First-principles data

Ga2SeTe2 (#9) by r2SCAN+rVV10 -> energy above hull 30 meV/atom, cohesive energy 3.22 eV/atom, density 5.36 g/cm³, formation energy with spin-orbit coupling -0.456 eV/atom
HgO4Y2 (#12) by r2SCAN meta-GGA -> energy above hull 0.0 meV/atom, cohesive energy 5.76 eV/atom, density 7.08 g/cm³, formation energy with spin-orbit coupling -2.902 eV/atom
Ba3S2Te (#164) by r2SCAN+rVV10 -> energy above hull 27 meV/atom, cohesive energy 4.87 eV/atom, density 4.66 g/cm³, formation energy with spin-orbit coupling -2.308 eV/atom
ethylenediammonium tetrachlorocadmate (C2H10CdCl4N2) (#14) by r2SCAN+rVV10 -> energy above hull 59 meV/atom, cohesive energy 3.54 eV/atom, density 2.31 g/cm³
C20H18Cl4N8Pd2 (#2) by r2SCAN+rVV10 -> energy above hull 300 meV/atom, cohesive energy 4.83 eV/atom, density 2.10 g/cm³
C22H36CuN6O12 (#2) by r2SCAN+rVV10 -> energy above hull 136 meV/atom, cohesive energy 4.62 eV/atom, density 1.67 g/cm³
RbPuO3Cl (P21/m) by r2SCAN+U -> energy above hull 84 meV/atom, density 5.44 g/cm³
indium sulfide (In2S3) (#70) by r2SCAN meta-GGA -> energy above hull 34 meV/atom, cohesive energy 3.47 eV/atom, density 4.69 g/cm³ [measured: In2S3 (I41/amd): cohesive energy = 3.45 eV per atom (heats of formation), density = 4.63 g/cm³]